First-principles data

r2SCAN predicts that tetragonal Sc$_3$Ga$_2$Ge$_3$ [I4cm] has a reflectance at 450 nm of 56 %, a reflectance at 550 nm of 58 %, a reflectance at 633 nm of 58 % and a reflectance at 650 nm of 58 %.

r2SCAN+rVV10 predicts that trigonal La$_2$Ir [P-3m1] has a reflectance at 450 nm of 34 %, a reflectance at 550 nm of 37 %, a reflectance at 633 nm of 54 % and a reflectance at 650 nm of 57 %.